DFT results

At the r2SCAN+U+rVV10 level, Br6 Li2 Mn1 Tl1 (space group #148) shows a ΔE<sub>hull</sub> of 46 meV atom⁻¹, a ρ of 4.47 g/cm3 and a spin-orbit-corrected formation energy per atom of -1.227 eV/atom.

At the r2SCAN+rVV10 level, Hf2 Se8 Sn1 Zr1 (space group #156) shows an atomic volume of 25.6 Å^3/atom.

According to GGA-PBEsol, N4 Ta1 Ti1 Zr2 (space group #65) has a Θ<sub>D</sub> (elastic) of 655.9 K.

According to r2SCAN with HSE06 band edges, F on O's site in BiBO3 (space group P21/c) (site 4e at 0.17 0.62 0.47, in the growth that favours it most) (remark: further charges may be stable) has a formation energy (E<sub>F</sub> = E<sub>g</sub>/2) of 1.21 eV.